Calculated properties

r2SCAN run on hexagonal La3Pd13B2 (P6/mmm, no. 191) finished: V/N = 17.2 Å3/atom
r²SCAN+rVV10 run on amorphous P15Ge5Te47S33 (remark: a learned potential made the glass; the alloy has partly unmixed) finished: average Z*(Ge) = 2.91 e, average Z*(P) = 1.79 e, average Z*(S) = -1.51 e, average Z*(Te) = 0.22 e
r²SCAN shifted to the HSE06 gap run on monoclinic BaZnAs2O7 (P2_1/c, no. 14) finished: direct-transition absorption onset at α = 1 × 10⁴ cm⁻¹ = 5.66 eV, theoretical optical absorption onset relative to Eg = 0.52 eV, direct-transition absorption onset at α = 10 × 10⁴ cm⁻¹ = 6.27 eV, direct absorption coefficient at 589 nm = 0.00 per μm, maximum theoretical PV efficiency for a 0.5-micrometer-thick absorber (direct absorption only) = 0.0 %
r²SCAN+rVV10 with HSE06 band edges run on sphalerite-type cadmium selenide, Se-site Br (Br_Se), in the growth that favours it most (remark: further charges may be stable) finished: ΔEf(q = +1) with the Fermi energy at the VBM = -1.01 eV, ΔEf(q = 0) with the Fermi energy at the VBM = 0.50 eV
r²SCAN with HSE06 band edges run on trigonal Ti2SnO6 (P-31m, no. 162), Ti-site Al (Al_Ti) (remark: further charges may be stable) finished: zero-phonon line energy E_ZPL for capture of an electron by the defect with charge 0 = 2.62 eV, relaxation energy for electron capture in charge state 0 = 1.08 eV, ⟨ħω⟩ (e⁻ capture, initial q = 0) = 56 meV, lower bound on the Huang–Rhys factor S for electron capture in charge state 0 = 19.3, classical electron capture barrier ΔEb (initial charge 0) = 0.56 eV, emission peak energy for radiative electron capture in charge state 0 = 1.55 eV
r2SCAN run on monoclinic Zn2(BO3)(OH) (P2_1, no. 4), at 300 K finished: thermal-conductivity-weighted median phonon group velocity = 2.7 km/s
r²SCANh run on tetragonal ScIn3S6 (I4_1/amd, no. 141) (remark: the crystal is unstable) finished: energy change ΔE on losing sulfur as a solid = 0.874 eV per S atom
r2SCAN run on monoclinic Zr3Pd2Ga4 (C2/m, no. 12) finished: imaginary part of the interband dielectric function at 0.5 eV = 64, imaginary part of the interband dielectric function at 0.75 eV = 52, imaginary part of the interband dielectric function at 1 eV = 32, imaginary part of the interband dielectric function at 1.25 eV = 25, imaginary part of the interband dielectric function at 1.5 eV = 22, imaginary part of the interband dielectric function at 2 eV = 18
DD-r²SCANH run on triclinic KAgZnSeS (P-1, no. 2) finished: theoretical direct gap Eg,dir = 3.243 eV
r²SCAN+rVV10 run on Mg2Si(110) deposited on hexagonal MoTe2(0001), fit 2 finished: interfacial work of separation = 0.371 J m⁻², shortest nearest-neighbor distance across the interface = 3.08 angstrom, interface dipole barrier = -0.121 eV
PBEsol run on LaPdGaAl2 (Imm2) (remark: without LO-TO splitting) finished: ω_max(Γ) = 323 1/cm
HSEsol run on rhombohedral RbCrF6 (R-3, no. 148), -3.6% biaxial strain in the (0001) plane, other dimensions held finished: theoretical bandgap = 2.76 eV